## AgV<sub>3</sub>Se<sub>6</sub> (#162), element: Ag
r2SCAN+rVV10 results
average silver binding energy E<sub>b</sub>: -0.15 eV atom⁻¹
relative volume increase over the lattice with all silver extracted: 14.1 %
energy above competing phases after complete Ag removal: 10 meV/atom
mean silver binding energy: -0.15 eV
E<sub>hull</sub> after complete Ag extraction: 10 meV/atom